Computed values

Calculations on a random alloy of (La0.125Gd0.875)2O3 (space group Ia-3, #206) with r²SCAN yield a mean sizes of spin moments in atomic spheres (Gd) of 6.85 μB.
Calculations on a random alloy of Ga0.75V0.25N (space group P63mc, #186) with r²SCAN yield a mean sizes of spin moments in atomic spheres (V) of 1.41 μB.
With r2SCAN+U, we obtain for a random alloy of LuNi0.75Fe0.25O3 (space group Pnma, #62) a mean sizes of spin moments in atomic spheres (Fe) of 3.71 μB and a mean sizes of spin moments in atomic spheres (Ni) of 1.23 μB.